Simulation summary

tetragonal Bi₂O₄Pd [P4/ncc] by r2SCAN => isochoric heat capacity (50 K) 38.5 J/(mol K), isochoric heat capacity (100 K) 74.2 J/(mol K), isochoric heat capacity (200 K) 121.1 J/(mol K), isochoric heat capacity (298 K) 144.2 J/(mol K), isochoric heat capacity (600 K) 165.9 J/(mol K), isochoric heat capacity (1000 K) 171.5 J/(mol K)
MgPdAgAl [F-43m] by r2SCAN => energy above hull 72 meV/atom, cohesive energy 3.56 eV/atom, states at Fermi level 0.28 per eV per atom, unenhanced Sommerfeld coefficient 2.64 mJ/(mol K²), density 7.00 g/cm³
rhombohedral HfN₄Ti₂ [R3̄m] by PET-MAD, harmonic, at constant volume, on a structure that the potential relaxed and DFT didn't => harmonic heat capacity at 298 K by a learned potential 126.0 J/(mol K)
hexagonal Ga₃Rh₂RuZr₃ [P6̄2m] by r2SCAN => energy above hull 13 meV/atom, cohesive energy 5.57 eV/atom, states at Fermi level 0.54 per eV per atom, unenhanced Sommerfeld coefficient 11.52 mJ/(mol K²), density 8.68 g/cm³
monoclinic PtSe₄V [C2/m] by PBEsol+DMFT => electronic heat capacity coefficient γ 40.302 mJ/(mol K²)
AgCoNi2 [Imm2] by PBEsol+DMFT => electronic heat capacity coefficient γ 115.36 mJ/(mol K²)
cubic MgMn₂Te₄ [Fd3̄m] by r2SCAN+rVV10 => energy above hull 67 meV/atom, cohesive energy 3.24 eV/atom, states at Fermi level 0.40 per eV per atom, unenhanced Sommerfeld coefficient 6.65 mJ/(mol K²), density 5.34 g/cm³, formation energy with spin-orbit coupling -0.560 eV/atom
a-(La₂O₃)₀.₄₉₃(BaO)₀.₅₀₇ by r2SCAN+rVV10 (remark: a learned potential made the glass) => vibrational entropy at 300 K 3.60 k_B per atom, zero-point energy 42.5 meV/atom
monoclinic B₂OTi₃ [C2/m] by PBEsol+DMFT => electronic heat capacity coefficient γ 4.056 mJ/(mol K²)
monoclinic GaLa₂Pt₂ [C2/c] by r2SCAN => energy above hull 62 meV/atom, cohesive energy 5.53 eV/atom, states at Fermi level 0.59 per eV per atom, unenhanced Sommerfeld coefficient 7.00 mJ/(mol K²), density 10.73 g/cm³, formation energy with spin-orbit coupling -1.102 eV/atom
cubic BiIrMg [F4̄3m] by r2SCAN => energy above hull 79 meV/atom, cohesive energy 3.90 eV/atom, states at Fermi level 0.65 per eV per atom, unenhanced Sommerfeld coefficient 4.59 mJ/(mol K²), density 10.81 g/cm³, formation energy with spin-orbit coupling -0.115 eV/atom
monoclinic Hf₅N₆Ta [C2/m] by r2SCAN => energy above hull 88 meV/atom, cohesive energy 7.45 eV/atom, states at Fermi level 0.31 per eV per atom, unenhanced Sommerfeld coefficient 8.8 mJ/(mol K²), density 14.03 g/cm³, formation energy with spin-orbit coupling -1.730 eV/atom
tetragonal AgAl₃La₂Zn₄ [P4̄m2] by r2SCAN => energy above hull 39 meV/atom, cohesive energy 3.16 eV/atom, states at Fermi level 0.39 per eV per atom, unenhanced Sommerfeld coefficient 9.2 mJ/(mol K²), density 5.98 g/cm³
monoclinic Cu₂Pt₈Ti [C2/m] by r2SCAN => energy above hull 53 meV/atom, cohesive energy 5.67 eV/atom, states at Fermi level 0.78 per eV per atom, unenhanced Sommerfeld coefficient 20.4 mJ/(mol K²), density 17.9 g/cm³, formation energy with spin-orbit coupling -0.386 eV/atom
cubic Ba₄LiO₁₂Sb₃ [Im3̄m] by r2SCAN => vibrational entropy (50 K) 38 J/(mol K), vibrational entropy (100 K) 136 J/(mol K), vibrational entropy (200 K) 328 J/(mol K), vibrational entropy (298 K) 478 J/(mol K), vibrational entropy (600 K) 788 J/(mol K), vibrational entropy (1000 K) 1034 J/(mol K)
a-Ca₀.₄Si₀.₃₈Al₀.₂₂O₀.₈₅₇N₀.₄₂₂ by r2SCAN+rVV10 (remark: a learned potential made the glass) => vibrational entropy at 300 K 1.89 k_B per atom, zero-point energy 86.7 meV/atom
Ag4Zn [C2/m] by r2SCAN => energy above hull 10 meV/atom, cohesive energy 2.60 eV/atom, states at Fermi level 0.26 per eV per atom, unenhanced Sommerfeld coefficient 3.05 mJ/(mol K²), density 9.92 g/cm³
MnScGaS4 [Pnma] by r2SCAN => vibrational entropy (50 K) 16.8 J/(mol K), vibrational entropy (100 K) 60.2 J/(mol K), vibrational entropy (200 K) 142.1 J/(mol K), vibrational entropy (298 K) 202.3 J/(mol K), vibrational entropy (600 K) 317.8 J/(mol K), vibrational entropy (1000 K) 406.0 J/(mol K)
tetragonal FeGe₂LaMn [I4̄m2] by r2SCAN => energy above hull 37 meV/atom, cohesive energy 4.45 eV/atom, states at Fermi level 0.20 per eV per atom, unenhanced Sommerfeld coefficient 2.40 mJ/(mol K²), density 6.93 g/cm³
orthorhombic Fe₃Mn₂Pt [Cmmm] by PBEsol+DMFT => electronic heat capacity coefficient γ 60.60 mJ/(mol K²)
ScGaO3 [R-3] by r2SCAN => isochoric heat capacity (50 K) 7.5 J/(mol K), isochoric heat capacity (100 K) 31.0 J/(mol K), isochoric heat capacity (200 K) 72.5 J/(mol K), isochoric heat capacity (298 K) 94.5 J/(mol K), isochoric heat capacity (600 K) 115.5 J/(mol K), isochoric heat capacity (1000 K) 121.5 J/(mol K)
CaMg2Ni2 [I4/mmm] by r2SCAN => energy above hull 109 meV/atom, cohesive energy 3.00 eV/atom, states at Fermi level 0.46 per eV per atom, unenhanced Sommerfeld coefficient 5.40 mJ/(mol K²), density 3.62 g/cm³
rhombohedral F₆RhY [R3̄] by r2SCAN => isochoric heat capacity (50 K) 36.8 J/(mol K), isochoric heat capacity (100 K) 84.0 J/(mol K), isochoric heat capacity (200 K) 140.0 J/(mol K), isochoric heat capacity (298 K) 165.6 J/(mol K), isochoric heat capacity (600 K) 189.6 J/(mol K), isochoric heat capacity (1000 K) 196.0 J/(mol K)
trigonal Am₂O₂Se [P3̄m1] by r2SCAN => cohesive energy 5.42 eV/atom, states at Fermi level 0.56 per eV per atom, unenhanced Sommerfeld coefficient 6.55 mJ/(mol K²), density 10.56 g/cm³, formation energy with spin-orbit coupling -2.919 eV/atom